When a freestanding sheet of PbMnBr$_{4}$ (lead manganese bromide) in P2/m (3L) is calculated with r2SCAN+rVV10, the surface EA is 3.65 eV.

We ran r2SCAN+rVV10 on ClH$_{2}$O$_{2}$Tb in P2$_{1}$/m and found that its √⟨u²⟩ per Cartesian component for Tb at 0 K is 0.033 Å, its √⟨u²⟩ per Cartesian component for O at 0 K is 0.057 Å, its √⟨u²⟩ per Cartesian component for H at 0 K is 0.140 Å and its √⟨u²⟩ per Cartesian component for Cl at 0 K is 0.056 Å.

When the Hf-Co-Au compound Hf$_{4}$CoAu in P4/mmm is calculated with r2SCAN meta-GGA (remark: metallic, and in good metals electrons carry most of the heat), the ratio of bulk modulus to shear modulus is 2.19, the v$_{l}$ is 3.95 km/s, the transverse acoustic velocity is 2.11 km/s, the average speed of sound is 2.35 km/s, the Debye temperature T$_{D}$ is 262 K and the minimal lattice thermal conductivity (k$_{min}$) is 0.64 W/m-K.

We ran r2SCAN meta-GGA on Rb$_{2}$AgLuF$_{6}$ (rubidium silver lutetium fluoride) in Fm-3m and found that its DOS effective mass m$_{d}$* of the conduction band is 0.52 m₀, its effective density of states for electrons at T = 300 K is 9.5e+18 cm⁻³, its energy of the next conduction band above the lowest one is 3.37 eV, its hole effective mass m$_{p}$* is 3.4 m₀, its hole density-of-states effective mass is 19 m₀ and its effective density of states in the valence band at 300 K is 2.1e+21 cm⁻³.

We ran r2SCAN meta-GGA on BrNSr$_{2}$ in R-3m and found that its √⟨u²⟩ per Cartesian component for Sr at 0 K is 0.042 Å, its √⟨u²⟩ per Cartesian component for N at 0 K is 0.065 Å and its √⟨u²⟩ per Cartesian component for Br at 0 K is 0.048 Å.

We ran HSE06 hybrid DFT on Zr on La's site in La4SiO8 in Pnma (site 4c at 0.01 0.25 0.01) and found that its (3-/2-) CTL above the VBM is 5.60 eV and its (3-/2-) CTL below the CBM is 0.10 eV.

We ran r2SCAN+rVV10 on amorphous Ge17Se74Te9 (remark: a learned potential made the glass) and found that its electronic dielectric constant is 7.88 and its zero-frequency dielectric constant is 12.6.

We ran DD-RSH-CAM with spin-orbit coupling on Cd$_{8}$Mg$_{8}$OSe$_{12}$Te$_{3}$ in C2 and found that its calculated band gap E$_{g}$ is 2.41 eV.

We ran TM on a sheet of ZrSnSe4 in C2/m (2 layers) and found that its calculated band gap E$_{g}$ is 0.00 eV.

We ran r2SCAN+rVV10 on BaSr2AlO in P4/mmm and found that its magnetization M is 0.00 μB/atom.

We ran r2SCAN+U on C$_{2}$CsFeO$_{6}$ in R-3 and found that its distance to the convex hull is 0.0 meV atom⁻¹ and its volumetric mass density is 3.64 g cm⁻³.

We ran r2SCAN meta-GGA on Rb3Tl3SnO8 in R-3m and found that its electric field gradient V$_{zz}$ at Sn is 5.32 ×10²¹ V/m² and its η of the EFG at Sn is 0.00.

When TaPd15Sn4 in P4/mmm is calculated with r2SCAN meta-GGA, the bare plasma frequency ω$_{pl}$ is 1.99 eV, the r.m.s. Fermi speed is 4.30 ×10⁵ m/s, the product of resistivity and mean free path is 55.6 ×10⁻¹⁶ Ω m², the lowest Drude plasma frequency is 1.32 eV, the maximum Drude plasma frequency is 2.25 eV and the electrical resistivity times electron mean free path (ρ·λ) for transport along the best axis is 43.2 ×10⁻¹⁶ Ω m².

We ran MGGAC on C$_{6}$H$_{5}$IN$_{2}$ in P-1 (remark: doubtful) and found that its m$_{e}$* is 5.52 m₀.

When BKSe$_{2}$ in R-3c is calculated with r2SCAN+rVV10, the B NQCC (absolute value) is 2.16 MHz and the highest zero-field quadrupole resonance frequency of the B nuclei is 1.10 MHz.

We ran r2SCAN+rVV10 on C$_{7}$H$_{4}$N$_{2}$F$_{2}$ in P-1 and found that its E(VB) − E(VB−1) is 0.24 eV.